Computed values

Formula, Space group, Method, Remark, Net magnetic moment [μB/formula unit]
florenskyite (TiFeP), -, PBE, -, 0.00
Ca2Pd2Ga, C2/c, r²SCAN+rVV10, -, 0.00
Sc2Fe5CoB2, P4/mbm, r2SCAN, -, 10.79
LiFeO2, C2/m, LAK, other calculations of this phase find no net moment, 5.0
Fe6Al5Ge, P2/m, r2SCAN, -, 0.00
SnSi, F-43m, r²SCAN+rVV10, -, 0.00
TaFeCoPb, F-43m, r2SCAN, another spin order may be lower, 2.14
MgAlAsSe, Pmm2, HSE06, -, 0.00
Rb2EuIn7, Cmcm, PBE+U, -, 0.00
RbSn2IF4, C2/m, HSE06, -, 0.00
Cs2Ba2SrO4, R-3m, r²SCAN+rVV10, -, 0.00
Cu2SnSeS2, Cmc21, r2SCAN, -, 0.00
Cs18Br19, P2/m, r²SCAN+rVV10, -, 0.00
Ag5Au3Si2, Cmcm, r2SCAN, -, 0.00
BaAuBO3, C2/m, r2SCAN, -, 0.00
TiMn2Al, Fm-3m, r2SCAN, doubtful, 3.31